## orthorhombic PuWC2 (space group Pnma)
r²SCAN results
remark: metallic, and in good metals electrons carry most of the heat
bulk over shear modulus: 1.60
longitudinal sound speed: 5.24 km/s
transverse sound speed: 3.06 km/s
mean sound speed: 3.39 km/s
Debye temperature: 429 K
minimum lattice thermal conductivity: 1.1 W/(m K)

## Mg5VRh6 (space group Cmmm)
r²SCAN results
remark: metallic, and in good metals electrons carry most of the heat
bulk over shear modulus: 1.97
longitudinal sound speed: 5.60 km/s
transverse sound speed: 3.08 km/s
mean sound speed: 3.44 km/s
Debye temperature: 420 K
minimum lattice thermal conductivity: 1.1 W/(m K)

## monoclinic PdSnP (space group P21/c)
r²SCAN results
remark: metallic, and in good metals electrons carry most of the heat
bulk over shear modulus: 2.26
longitudinal sound speed: 4.87 km/s
transverse sound speed: 2.57 km/s
mean sound speed: 2.87 km/s
Debye temperature: 319 K
minimum lattice thermal conductivity: 0.77 W/(m K)

## rhombohedral Ti2Pd3Cu3 (space group R32)
r²SCAN results
remark: metallic, and in good metals electrons carry most of the heat
bulk over shear modulus: 4.38
longitudinal sound speed: 5.00 km/s
transverse sound speed: 2.09 km/s
mean sound speed: 2.37 km/s
Debye temperature: 293 K
minimum lattice thermal conductivity: 0.88 W/(m K)

## monoclinic Sr13Al6Si8O (space group C2/m)
r²SCAN results
remark: metallic, and in good metals electrons carry most of the heat
bulk over shear modulus: 1.39
longitudinal sound speed: 5.18 km/s
transverse sound speed: 3.14 km/s
mean sound speed: 3.47 km/s
Debye temperature: 339 K
minimum lattice thermal conductivity: 0.69 W/(m K)

## monoclinic HoNbO4 (space group C2/c)
r²SCAN results
bulk over shear modulus: 2.42
longitudinal sound speed: 5.79 km/s
transverse sound speed: 2.99 km/s
mean sound speed: 3.35 km/s
Debye temperature: 434 K
minimum lattice thermal conductivity: 1.2 W/(m K)

## TiAgZn2 (space group P4/mmm)
r²SCAN results
remark: metallic, and in good metals electrons carry most of the heat
bulk over shear modulus: 2.29
longitudinal sound speed: 4.80 km/s
transverse sound speed: 2.52 km/s
mean sound speed: 2.82 km/s
Debye temperature: 337 K
minimum lattice thermal conductivity: 0.88 W/(m K)

## rhombohedral Au6Zn8Sn (space group R-3)
r²SCAN results
remark: metallic, and in good metals electrons carry most of the heat
bulk over shear modulus: 4.38
longitudinal sound speed: 3.47 km/s
transverse sound speed: 1.45 km/s
mean sound speed: 1.64 km/s
Debye temperature: 187 K
minimum lattice thermal conductivity: 0.52 W/(m K)

## orthorhombic PtSb2 (space group Pnnm)
r²SCAN results
remark: metallic, and in good metals electrons carry most of the heat
bulk over shear modulus: 1.91
longitudinal sound speed: 4.32 km/s
transverse sound speed: 2.40 km/s
mean sound speed: 2.67 km/s
Debye temperature: 277 K
minimum lattice thermal conductivity: 0.61 W/(m K)
measured: PtSb2 (phase not stated): Debye temperature 280 K (single crystal, 100 K, calorimetric, approximate, heat capacity)

## Mn4As6S3 (space group R3m)
r²SCAN results
remark: metallic, and in good metals electrons carry most of the heat
bulk over shear modulus: 1.84
longitudinal sound speed: 4.16 km/s
transverse sound speed: 2.33 km/s
mean sound speed: 2.60 km/s
Debye temperature: 287 K
minimum lattice thermal conductivity: 0.67 W/(m K)

## tetragonal Ag3SiTe4 (space group I-42m)
r²SCAN+rVV10 results
remark: metallic, and in good metals electrons carry most of the heat
bulk over shear modulus: 5.55
longitudinal sound speed: 3.22 km/s
transverse sound speed: 1.23 km/s
mean sound speed: 1.39 km/s
Debye temperature: 133 K
minimum lattice thermal conductivity: 0.33 W/(m K)

## tetragonal LaNiN (space group P42/mmc)
r²SCAN results
remark: metallic, and in good metals electrons carry most of the heat
bulk over shear modulus: 2.82
longitudinal sound speed: 5.23 km/s
transverse sound speed: 2.57 km/s
mean sound speed: 2.88 km/s
Debye temperature: 338 K
minimum lattice thermal conductivity: 0.89 W/(m K)

## monoclinic La8NiGa2 (space group C2/m)
r²SCAN results
remark: metallic, and in good metals electrons carry most of the heat
bulk over shear modulus: 2.74
longitudinal sound speed: 2.91 km/s
transverse sound speed: 1.44 km/s
mean sound speed: 1.62 km/s
Debye temperature: 156 K
minimum lattice thermal conductivity: 0.34 W/(m K)

## trigonal ordered CdTe0.2S0.8 (space group P3m1)
r²SCAN+rVV10 results
bulk over shear modulus: 3.84
longitudinal sound speed: 3.90 km/s
transverse sound speed: 1.71 km/s
mean sound speed: 1.93 km/s
Debye temperature: 192 K
minimum lattice thermal conductivity: 0.46 W/(m K)

## Nb6Mo5Ir (space group Immm)
r²SCAN results
remark: metallic, and in good metals electrons carry most of the heat
bulk over shear modulus: 2.37
longitudinal sound speed: 5.96 km/s
transverse sound speed: 3.10 km/s
mean sound speed: 3.47 km/s
Debye temperature: 405 K
minimum lattice thermal conductivity: 1.0 W/(m K)

## C14H14F2N2NiO10S2 (space group P-1)
r²SCAN+rVV10 results
bulk over shear modulus: 2.52
longitudinal sound speed: 3.67 km/s
transverse sound speed: 1.87 km/s
mean sound speed: 2.10 km/s
Debye temperature: 294 K
minimum lattice thermal conductivity: 0.91 W/(m K)

## hexagonal Zr3RhPd2Al3 (space group P-62m)
r²SCAN results
remark: metallic, and in good metals electrons carry most of the heat
bulk over shear modulus: 3.23
longitudinal sound speed: 5.48 km/s
transverse sound speed: 2.57 km/s
mean sound speed: 2.89 km/s
Debye temperature: 331 K
minimum lattice thermal conductivity: 0.87 W/(m K)

## MgAl2Te4 (space group I-42m)
r²SCAN+rVV10 results
bulk over shear modulus: 2.02
longitudinal sound speed: 3.58 km/s
transverse sound speed: 1.96 km/s
mean sound speed: 2.18 km/s
Debye temperature: 205 K
minimum lattice thermal conductivity: 0.41 W/(m K)